Computed values

HfZr5In3N3 (hafnium zirconium indium nitride) [No. 8]; PET-OMat-S (machine-learned potential); cell volume (Z = 2) 421.6 Å³
Sc4AgNi2Li [R-3m]; PET-OMat-S (machine-learned potential); cell volume (hexagonal axes, Z = 3) 424.3 Å³
Sr3P2 [Ia-3]; r2SCAN; cell volume (80 atoms) 2889 Å³; volume per atom 36.11 Å³
Sn9Te10 [P4/mmm]; r2SCAN+rVV10; cell volume 1222 Å³; number of formula units Z 2
AuCuIn2O4 [C2/m]; PBEsol; cell volume (Z = 2) 226.4 Å³; volume per atom 14.15 Å³
ordered Hf0.25Zr0.75P [No. 156]; PET-OMAD-S (machine-learned potential); cell volume 143.7 Å³; number of atoms in the cell 8; volume per atom 17.97 Å³
BeGaAlGeN4 [I-4]; r2SCAN; cell volume (Z = 2) 160.5 Å³; volume per atom 10.03 Å³
Be4FeGe (beryllium iron germanide) [No. 216]; r2SCAN; cell volume (24 atoms) 209.1 Å³
SrCuRhSb2 (strontium copper rhodium antimonide) [No. 129]; PET-OMAD-S (machine-learned potential); cell volume (10 atoms) 217.9 Å³; volume per atom 21.79 Å³
intermetallic Co5Ir4 [No. 139]; r2SCAN; cell volume 226.4 Å³; number of formula units Z 2
BaSrHf2O6 (barium strontium hafnium oxide) [No. 225]; PET-OMat-S+D3(BJ) (machine-learned potential); cell volume 571.1 Å³; number of formula units Z 4
intermetallic PtInBi [No. 216]; r2SCAN; cell volume 290.2 Å³; number of atoms in the cell 12